According to HSE06+D3, calcite-type VBO₃ has a unit cell volume (hexagonal axes, Z = 6) of 263.1 Å³.
According to PET-OMAD-S (machine-learned potential), Ga₃AsSb₂ [Imm2] has a unit cell volume of 317.4 Å³ and a number of formula units Z of 2.
According to r²SCAN, MgSc₃S (magnesium scandium sulfide) [Cmcm] has a unit cell volume (Z = 4) of 445.1 Å³.
At the BLYP level, B2 TiCo [Pm-3m] shows a unit cell volume of 27.40 Å³ and a number of formula units Z of 1.
At the PBE+U level, Gd₃Pd₆In₂Sn₃ intermetallic [Pmmn] shows a unit cell volume of 594.2 Å³, a number of formula units Z of 2 and a volume per atom of 21.22 Å³.
At the HSE level, LiLuO₂ (lithium lutetium oxide) [P2/m] shows a unit cell volume of 100.7 Å³ and a number of atoms in the cell of 8.
According to GGA-PBEsol, KAg2SbS3 [P-1] has a unit cell volume of 670.6 Å³ and a number of formula units Z of 4.
At the r²SCAN level, HfMnSi (hafnium manganese silicide) [Pnma] shows a unit cell volume (12 atoms) of 187.4 Å³.